First-principles data

crystal, space group, functional, result
orthorhombic SnSi2O6, C222, PET-OMat-S (machine-learned potential), conventional cell volume (18 atoms) 297.2 Å³
ilmenite-type MnMgO3, -, DFT-r2SCAN, "conventional cell volume (hexagonal axes, 30 atoms) 288.6 Å³"
orthorhombic GaLa5, Cmmm, DFT-r2SCAN, conventional cell volume 387.8 Å³; number of atoms in the cell 12
In5NP3As, Imm2, r²SCAN+D3(BJ), conventional cell volume 470.7 Å³; number of atoms in the cell 20
monoclinic Cd2MgO3, Cc, MACE-MPA-0 (machine-learned potential), conventional cell volume (24 atoms) 365.4 Å³
LaSbO4, I41/a, MACE-MPA-0 (machine-learned potential), conventional cell volume 352.7 Å³; number of formula units Z 4
rhombohedral Si4TeO11, R-3c, DFT-r2SCAN, "conventional cell volume (hexagonal axes, Z = 12) 2404 Å³"
tetragonal Ni8Pd2CoMn, I4mm, MACE-MPA-0 (machine-learned potential), conventional cell volume 286.4 Å³; number of atoms in the cell 24